Simulation summary

[r2SCAN+rVV10] Cu2NaO4Y [No. 11]: density = 5.16 g/cm³, energy above competing phases = 34 meV/atom, cohesive energy = 5.06 eV/atom
[r²SCAN] EuCr2Os4Si2 [I4/mmm]: density = 12.93 g/cm³, energy above competing phases = 87 meV/atom, cohesive energy = 5.93 eV/atom, states at Fermi level = 0.83 per eV per atom
[r2SCAN+rVV10] PtTh2NCl [P-3m1]: density = 9.71 g/cm³, energy above competing phases = 355 meV/atom, cohesive energy = 6.65 eV/atom, states at Fermi level = 0.38 per eV per atom
[r2SCAN+rVV10] Cu2FeI4 [No. 121]: density = 5.39 g/cm³, cohesive energy = 2.94 eV/atom